compound  symmetry  theory  Ag 4d electron count per atom (filled states)  barycentre of the filled part of the Ag 4d band referenced to the valence band edge Ev [eV]  H 1s electron count per atom (filled states)  barycentre of the filled part of the H 1s band referenced to the valence band edge Ev [eV]  S 3p electron count per atom (filled states)  barycentre of the filled part of the S 3p band referenced to the valence band edge Ev [eV]
Ag2(SH)Cl  P4mm  r2SCAN+rVV10  9.9  -2.97  0.5  -6.43  4.7  -4.25